hybrid DFT (HSE06) gives N on Te's site in BiInTe2 [R3m] (site 3a at 0 0 0.41) (remark: The perfect crystal gains by a distortion that a defect or a carrier set off in another calculation, so it is probably unstable at 0 K, and these numbers are for the undistorted form) an acceptor ionization energy (0/−1) of 0.00 eV and an acceptor level (0/−1) below E_c of 0.15 eV.
r²SCAN with HSE06 band edges predicts that Mg on the Al site (Mg_Al) in GaAlO3 [Pna2_1] (Wyckoff position 4a (0.19, 0.16, 0.41)) (remark: further charges may be stable) has an acceptor ionization energy (0/−1) of 1.86 eV and an acceptor level (0/−1) below E_c of 3.42 eV.
hybrid DFT (HSE06) gives N on the Te site (N_Te) in InSiTe3 [P-31m] an acceptor ionization energy (0/−1) of 0.02 eV and an acceptor level (0/−1) below E_c of 0.93 eV.
DFT (r2SCAN) predicts that Ge on Al's site in amorphous MgAl2O4 (mean over sites) (remark: the same calculation in HSE06 failed its lab check; a learned potential made the glass) has a donor level (+1/0) above E_v of 3.09 eV, an acceptor ionization energy (0/−1) of 2.28 eV and a transition level (+1/−1) above E_v of 2.69 eV.
r²SCAN with HSE06 band edges predicts that a Ba vacancy defect (Vac_Ba) in Ba2ZnO3 [C2/c] (frac. coords [0.23, 0.21, 0.35], Wyckoff symbol 8f) (remark: further charges may be stable) has a double acceptor level (−1/−2) above E_v of 0.95 eV and a double acceptor level (−1/−2) below E_c of 3.46 eV.
r²SCAN+rVV10 with HSE06 band edges predicts that Li on the Zn site (Li_Zn) in MgCd2ZnTe4 [I-4] has an acceptor ionization energy (0/−1) of 0.10 eV and an acceptor level (0/−1) below E_c of 2.04 eV.
r²SCAN+rVV10 with HSE06 band edges predicts that Cr on the Mg site (Cr_Mg) in MgCdTe2 [R3m] has a donor level (+1/0) above E_v of 0.51 eV, a donor ionization energy (+1/0) of 1.71 eV, an acceptor ionization energy (0/−1) of 1.59 eV and an acceptor level (0/−1) below E_c of 0.63 eV.
hybrid DFT (HSE06) predicts that Os on the Hf site (Os_Hf) in glassy O45.45Hf18.18Si18.18N18.18 (avg. over sites) (remark: this method failed its lab check in oxides; a learned potential made the glass) has a double donor level (+2/+1) above E_v of 1.13 eV, a double donor level (+2/+1) below E_c of 3.26 eV, a donor level (+1/0) above E_v of 1.88 eV, a donor ionization energy (+1/0) of 2.51 eV, an acceptor ionization energy (0/−1) of 2.50 eV and an acceptor level (0/−1) below E_c of 1.89 eV.
r²SCAN with HSE06 band edges predicts that a Se vacancy defect (Vac_Se) in Al4C2SeS [I-4] (remark: further charges may be stable) has a double donor level (+2/+1) above E_v of 1.31 eV, a double donor level (+2/+1) below E_c of 0.97 eV, a donor level (+1/0) above E_v of 1.59 eV and a donor ionization energy (+1/0) of 0.70 eV.
r²SCAN with HSE06 band edges predicts that Ni on the Ga site (Ni_Ga) in monoclinic gallium(III) oxide (Wyckoff site 4i, x = 0.34, y = 0, z = 0.19) has a donor level (+1/0) above E_v of 1.62 eV, a donor ionization energy (+1/0) of 2.56 eV, an acceptor ionization energy (0/−1) of 2.27 eV and an acceptor level (0/−1) below E_c of 1.91 eV.
r²SCAN+rVV10 with HSE06 band edges gives Co on Bi's site in Cs3Bi2Br9 [P-3m1] (remark: further charges may be stable) an acceptor ionization energy (0/−1) of 0.73 eV and an acceptor level (0/−1) below E_c of 2.40 eV.
r²SCAN with HSE06 band edges predicts that Li on Mg's site in Mg2SnGeN4 [Pmn21] (remark: further charges may be stable) has an acceptor ionization energy (0/−1) of 1.04 eV and an acceptor level (0/−1) below E_c of 1.69 eV.
r²SCAN with HSE06 band edges gives a Ba vacancy defect (Vac_Ba) in Ba6SnNb4O18 [R-3m] (crystallographic site 6c, frac. coords. [0, 0, 0.36]) (remark: further charges may be stable) a transition level (+2/−2) above E_v of 0.73 eV and a transition level (+2/−2) below E_c of 4.04 eV.
r²SCAN+rVV10 with HSE06 band edges predicts that Mg on the Sb site (Mg_Sb) in stibnite antimony sulfide (crystallographic site 4c, frac. coords. [0.35, 0.25, 0.97]) (remark: further charges may be stable) has a transition level (+1/−1) above E_v of 0.28 eV and a transition level (+1/−1) below E_c of 1.54 eV.
hybrid DFT (HSE06) gives a Ga antisite on the Sr site (Ga_Sr) in Sr2GaSiP [P2_1/m] (2e site (0.18, 0.25, 0.4)) a donor level (+1/0) above E_v of 0.43 eV and a donor ionization energy (+1/0) of 0.01 eV.
hybrid DFT (HSE06) gives a H interstitial defect (H_i) in glassy O66.67Hf16.67Si16.67 (avg. over sites) (remark: this method failed its lab check; a learned potential made the glass; the carrier often lies away from the defect) a donor level (+1/0) above E_v of 5.16 eV, a donor ionization energy (+1/0) of 0.78 eV, an acceptor ionization energy (0/−1) of 2.87 eV and an acceptor level (0/−1) below E_c of 3.07 eV.
r²SCAN with HSE06 band edges predicts that Sb on Sn's site in BaSn(PO4)2 [C2/m] has a transition level (+1/−1) above E_v of 3.73 eV and a transition level (+1/−1) below E_c of 2.21 eV.
PBE0 gives B vacancy in h-BN [P63/mmc] (remark: v_B(-3) may not be converged; v_B can rearrange into a lower defect) a triple acceptor level (−2/−3) above E_v of 5.05 eV.
r²SCAN with HSE06 band edges gives Mg on the La site (Mg_La) in orthorhombic perovskite lanthanum scandate an acceptor ionization energy (0/−1) of 0.75 eV and an acceptor level (0/−1) below E_c of 5.10 eV.
r²SCAN+rVV10 with HSE06 band edges gives Si on the Al site (Si_Al) in Al4Sb3As [P-43m] a donor level (+1/0) above E_v of 1.40 eV and a donor ionization energy (+1/0) of 0.02 eV.
DD-RSH-CAM predicts that a Cu antisite on the Zn site (Cu_Zn) in stannite copper zinc tin sulfide has a donor level (+1/0) above E_v of 0.26 eV, a donor ionization energy (+1/0) of 1.30 eV, an acceptor ionization energy (0/−1) of 0.93 eV and an acceptor level (0/−1) below E_c of 0.63 eV.
hybrid DFT (HSE06) predicts that the Sn self-interstitial (Sn_i) in calcium orthostannate (Ca2SnO4) [Pbam] (remark: further charges may be stable) has a transition level (+4/+3) above E_v of 2.63 eV, a transition level (+4/+3) below E_c of 1.90 eV, a triple donor level (+3/+2) above E_v of 2.64 eV, a triple donor level (+3/+2) below E_c of 1.89 eV, a double donor level (+2/+1) above E_v of 3.35 eV and a double donor level (+2/+1) below E_c of 1.18 eV.
r²SCAN+rVV10 with HSE06 band edges predicts that the Sn self-interstitial (Sn_i) in chalcopyrite cadmium tin phosphide [I-42d] (remark: further charges may be stable) has a double donor level (+2/+1) above E_v of 0.82 eV, a double donor level (+2/+1) below E_c of 0.38 eV, a donor level (+1/0) above E_v of 0.91 eV and a donor ionization energy (+1/0) of 0.29 eV.
hybrid DFT (HSE06) predicts that Li on Ca's site in Ca4GeN4 [P21/c] (site 4e at 0.42 0.24 0.46) (remark: further charges may be stable) has a transition level (+3/−1) above E_v of 0.72 eV and a transition level (+3/−1) below E_c of 1.73 eV.